Calculated properties

Y3Cu2 (Cmmm) / MACE-MPA-0 (machine-learned potential) / unit cell volume (Z = 2) 242.1 Å³
LaLuSeS (Cm) / BEEF-vdW / unit cell volume (Z = 2) 193.6 Å³ / volume per atom 24.20 Å³
Pd1 Si2 (Pnnm) / DFT (PBEsol) / unit cell volume (Z = 2) 93.25 Å³
ZrTi (Pm-3m) / DFT (PBE) / unit cell volume (2 atoms) 39.90 Å³
Au2 In1 Lu2 (P4/mbm) / PET-OMat-S (machine-learned potential) / volume of the conventional unit cell (Z = 2) 225.3 Å³
perovskite YTiO3 (Pnma) / HSE06 hybrid DFT / volume of the conventional unit cell (20 atoms) 230.0 Å³ / volume per atom 11.50 Å³
As2 Cs3 Na6 O12 Sb1 (I222) / HSE06 hybrid DFT / unit cell volume (48 atoms) 840.6 Å³ / volume per atom 17.51 Å³
Ba1 Cu1 Lu1 S3 (Cmcm) / DFT (PBE) / conventional cell volume 543.8 Å³ / number of formula units Z 4 / volume per atom 22.66 Å³
Al1 Na1 Sn5 (P2_1) / r²SCAN+rVV10 / conventional cell volume (Z = 2) 442.0 Å³
Ir1 Ru1 (R-3m) / DFT (PBEsol) / unit cell volume (hexagonal axes, Z = 3) 82.22 Å³
Ge11 Sn1 (P3m1) / r²SCAN+D3(BJ) / cell volume 283.1 Å³ / number of formula units Z 1 / volume per atom 23.59 Å³
2H-AgGaO2 / DFT (PBEsol) / volume of the conventional unit cell (Z = 2) 95.52 Å³
Hf5Zr3N8O4 (Imm2) / DFT (PBEsol) (remark: doubtful: it relaxed to a cell whose proportions differ from the given one's by over 8%) / volume of the conventional unit cell (40 atoms) 690.8 Å³ / volume per atom 17.27 Å³
C13H24ClNO (P-1) / r²SCAN+rVV10 / cell volume V (Z = 2) 656.0 Å³ / volume per atom 8.200 Å³
Cl3 K1 Sn1 (Pnma) / r²SCAN+rVV10 / unit cell volume (20 atoms) 550.8 Å³
Bi4 Ni6 O19 (I23) / r2SCAN meta-GGA / unit cell volume (58 atoms) 619.4 Å³
V2MoAu (P4/mmm) / AM05 / cell volume 57.99 Å³ / number of formula units Z 1
Ag1 H6 Li1 Na1 Rh1 (P3m1) / r2SCAN meta-GGA / cell volume V (Z = 1) 116.7 Å³
C14 TaFe2 / vdW-DF3-opt2 / cell volume (Z = 4) 150.2 Å³
Li5Se (P-62m) / DFT (PBEsol) / conventional cell volume 101.5 Å³ / number of atoms in the cell 6 / volume per atom 16.91 Å³
C1 Lu2 (R-3m) / CHGNet 0.3.0 (machine-learned potential) / cell volume V (hexagonal axes, Z = 3) 190.6 Å³
In2B2P3Sb (R3m) / r2SCAN meta-GGA / volume of the unit cell (hexagonal axes) 484.2 Å³ / number of formula units Z 3
Ga1 Mn1 Pd3 (C2/c) / r2SCAN meta-GGA / conventional cell volume 293.8 Å³ / number of atoms in the cell 20
MgNi3C (Pm-3m) / r2SCAN meta-GGA / conventional cell volume (Z = 1) 54.15 Å³
Al7 Ga3 Gd2 (P6_322) / PBE+U / cell volume 456.2 Å³ / number of formula units Z 2 / volume per atom 19.01 Å³
Ca1 Cu2 Pt3 (Cmmm) / r2SCAN meta-GGA / volume of the conventional unit cell (Z = 2) 200.7 Å³
Ni5 O8 Re1 (Cm) / PBE+U / cell volume V (28 atoms) 310.5 Å³ / volume per atom 11.09 Å³
Ho1 Ru1 Si1 (Pnma) / r2SCAN meta-GGA / cell volume V (12 atoms) 210.5 Å³
Ca1 Na1 O9 Sb3 (P-1) / r2SCAN meta-GGA / unit cell volume (Z = 2) 387.0 Å³ / volume per atom 13.82 Å³
Mn3 Nb2 P6 Ti1 (P-31m) / SevenNet-0 (machine-learned potential) / volume of the unit cell (Z = 1) 177.5 Å³
ordered Mg0.25Cd0.5Hg0.25Se0.25Te0.75 (Cm) / r2SCAN meta-GGA / cell volume V (16 atoms) 532.9 Å³ / volume per atom 33.31 Å³
N2 Sn1 Ti3 (P6_3/mmc) / r2SCAN meta-GGA / unit cell volume 151.4 Å³ / number of formula units Z 2